According to r²SCAN, YAuSi [P63/mmc] has a unscreened plasma energy of free electrons of 3.64 eV, a least unscreened plasma energy over polarisations of 3.30 eV, a lowest plasmon of 14.35 eV, a plasmonic quality −ε1/ε2 at 633 nm of 0.46, a sunlight absorbed by an opaque piece of 48 % and a daylight through a 10 nm film of 41 %. At the r²SCAN level, VNi2P3 [Pmc21] shows a unscreened plasma energy of free electrons of 3.04 eV, a least unscreened plasma energy over polarisations of 2.58 eV, a lowest plasmon of 21.65 eV, a sunlight absorbed by an opaque piece of 47 %, a daylight through a 10 nm film of 25 % and a width of hyperbolic range of 0.00 eV. According to r²SCAN, Cu3La2PdSn4 [P-4m2] has a unscreened plasma energy of free electrons of 4.33 eV, a least unscreened plasma energy over polarisations of 3.48 eV, a lowest plasmon of 12.80 eV, a plasmonic quality −ε1/ε2 at 633 nm of 0.16, a sunlight absorbed by an opaque piece of 41 % and a daylight through a 10 nm film of 28 %. According to r²SCAN, B2TaZr [Amm2] has a unscreened plasma energy of free electrons of 4.82 eV, a least unscreened plasma energy over polarisations of 3.42 eV, a lowest plasmon of 21.12 eV, a sunlight absorbed by an opaque piece of 48 %, a daylight through a 10 nm film of 27 % and a width of hyperbolic range of 0.14 eV. According to r²SCAN, TaNi6Ga [P-6m2] has a unscreened plasma energy of free electrons of 2.51 eV, a least unscreened plasma energy over polarisations of 1.93 eV, a lowest plasmon of 16.68 eV, a sunlight absorbed by an opaque piece of 39 %, a daylight through a 10 nm film of 15 % and a width of hyperbolic range of 0.00 eV. At the r2SCAN+rVV10 level, PSe2SnY4 [P2/m] shows a unscreened plasma energy of free electrons of 3.61 eV, a least unscreened plasma energy over polarisations of 3.52 eV, a lowest plasmon of 15.84 eV, a sunlight absorbed by an opaque piece of 63 %, a daylight through a 10 nm film of 47 % and a width of hyperbolic range of 0.00 eV. At the r²SCAN level, AlPd4Si [Pnma] shows a unscreened plasma energy of free electrons of 4.22 eV, a least unscreened plasma energy over polarisations of 3.57 eV, a lowest plasmon of 16.69 eV, a plasmonic quality −ε1/ε2 at 633 nm of 0.02, a sunlight absorbed by an opaque piece of 42 % and a daylight through a 10 nm film of 26 %. At the r²SCAN level, CrFe2Ni [I-4m2] shows a unscreened plasma energy of free electrons of 4.16 eV, a least unscreened plasma energy over polarisations of 4.09 eV, a lowest plasmon of 12.73 eV, a sunlight absorbed by an opaque piece of 39 %, a daylight through a 10 nm film of 14 % and a width of hyperbolic range of 0.00 eV. At the r²SCAN level, B2Ru2Si [I4/mmm] shows a unscreened plasma energy of free electrons of 2.43 eV, a least unscreened plasma energy over polarisations of 2.22 eV, a sunlight absorbed by an opaque piece of 57 %, a daylight through a 10 nm film of 29 % and a mean interband ε2 from 800 to 2500 nm of 13. According to r²SCAN, V4MoRu3 [Pmmm] has a unscreened plasma energy of free electrons of 4.83 eV, a least unscreened plasma energy over polarisations of 4.14 eV, a lowest plasmon of 11.04 eV, a sunlight absorbed by an opaque piece of 36 %, a daylight through a 10 nm film of 10 % and a width of hyperbolic range of 0.00 eV. At the r²SCAN level, CaCu4As2 [R-3m] shows a unscreened plasma energy of free electrons of 3.19 eV, a least unscreened plasma energy over polarisations of 2.95 eV, a lowest plasmon of 15.07 eV, a sunlight absorbed by an opaque piece of 55 %, a daylight through a 10 nm film of 23 % and a width of hyperbolic range of 0.00 eV. According to r²SCAN, TaNbZn [Cmme] has a unscreened plasma energy of free electrons of 5.58 eV, a least unscreened plasma energy over polarisations of 3.79 eV, a lowest plasmon of 20.04 eV, a plasmonic quality −ε1/ε2 at 633 nm of 0.28, a sunlight absorbed by an opaque piece of 33 % and a daylight through a 10 nm film of 21 %. At the r²SCAN level, IrNbRh2 [P4/mmm] shows a unscreened plasma energy of free electrons of 5.71 eV, a least unscreened plasma energy over polarisations of 5.64 eV, a lowest plasmon of 9.71 eV, a sunlight absorbed by an opaque piece of 36 %, a daylight through a 10 nm film of 8 % and a width of hyperbolic range of 0.00 eV. At the r²SCAN level, MnSi2Ti2 [Immm] shows a unscreened plasma energy of free electrons of 2.09 eV, a least unscreened plasma energy over polarisations of 1.79 eV, a lowest plasmon of 18.78 eV, a sunlight absorbed by an opaque piece of 45 %, a daylight through a 10 nm film of 25 % and a width of hyperbolic range of 0.00 eV. According to r²SCAN, Ga2Ni3Tm [P6/mmm] has a unscreened plasma energy of free electrons of 4.20 eV, a least unscreened plasma energy over polarisations of 2.20 eV, a lowest plasmon of 15.21 eV, a plasmonic quality −ε1/ε2 at 633 nm of 0.36, a sunlight absorbed by an opaque piece of 39 % and a daylight through a 10 nm film of 30 %. According to r²SCAN, GeNi2PY [I4mm] has a unscreened plasma energy of free electrons of 4.73 eV, a least unscreened plasma energy over polarisations of 4.15 eV, a lowest plasmon of 17.61 eV, a sunlight absorbed by an opaque piece of 48 %, a daylight through a 10 nm film of 32 % and a width of hyperbolic range of 0.00 eV.